Task: estimate the r²SCAN+rVV10 result for monoclinic Ba6N2Pd in C2/m.
Answer: field gradient Vzz (N) 1.11 ×10²¹ V/m², field gradient's asymmetry (N) 0.48, quadrupole coupling size (N) 0.547 MHz and highest NQR line (N) 0.476 MHz

Task: estimate the r²SCAN+rVV10 result for Ag2ICl6 in C2/c.
Answer: field gradient Vzz (Ag) 4.51 ×10²¹ V/m², field gradient's asymmetry (Ag) 0.21, field gradient Vzz (I) -174 ×10²¹ V/m², field gradient's asymmetry (I) 0.01, quadrupole coupling size (I) 2895 MHz and highest NQR line (I) 869 MHz